Computed values

formula, symmetry, theory, result
Al₂Cu₅Fe, #123, r²SCAN, energy above hull 63 meV/atom; cohesive energy 4.05 eV/atom; states at Fermi level 0.34 per eV per atom; unenhanced Sommerfeld coefficient 6.48 mJ/(mol K²); density 7.29 g/cm³
FeRhRuTi, #216, r²SCAN, energy above hull 32 meV/atom; cohesive energy 5.78 eV/atom; states at Fermi level 0.24 per eV per atom; unenhanced Sommerfeld coefficient 2.28 mJ/(mol K²); density 9.19 g/cm³
HfCoSi, Pnma, r²SCAN, energy above hull 0.0 meV/atom; cohesive energy 6.06 eV/atom; states at Fermi level 0.40 per eV per atom; unenhanced Sommerfeld coefficient 2.82 mJ/(mol K²); density 10.25 g/cm³; formation energy with spin-orbit coupling -0.806 eV/atom
Ca₂RhSi, #160, r2SCAN+rVV10, energy above hull 75 meV/atom; cohesive energy 4.39 eV/atom; states at Fermi level 0.70 per eV per atom; unenhanced Sommerfeld coefficient 6.60 mJ/(mol K²); density 3.19 g/cm³
Cu₃La₂Mg, #164, r²SCAN, energy above hull 83 meV/atom; cohesive energy 3.64 eV/atom; states at Fermi level 0.68 per eV per atom; unenhanced Sommerfeld coefficient 9.66 mJ/(mol K²); density 6.29 g/cm³
FePd₅, #65, r²SCAN, energy above hull 0.0 meV/atom; cohesive energy 4.33 eV/atom; states at Fermi level 0.69 per eV per atom; unenhanced Sommerfeld coefficient 9.78 mJ/(mol K²); density 11.16 g/cm³
AgCu₄Mg₅, #123, r²SCAN, energy above hull 43 meV/atom; cohesive energy 2.79 eV/atom; states at Fermi level 0.27 per eV per atom; unenhanced Sommerfeld coefficient 6.5 mJ/(mol K²); density 5.10 g/cm³
PbSe₈Tl₃U₃, #166, r2SCAN+rVV10, energy above hull 29 meV/atom; cohesive energy 4.43 eV/atom; states at Fermi level 0.30 per eV per atom; unenhanced Sommerfeld coefficient 10.6 mJ/(mol K²); density 7.69 g/cm³; formation energy with spin-orbit coupling -1.064 eV/atom